Calculated properties

formula & symmetry & functional & near-Fermi-level density of states (DOS, window half-width ≈ 0.4 eV) [states/eV per atom] \\
\hline
NbSi$_7$C$_8$ & P3m1 & OFR2 & 0.124 \\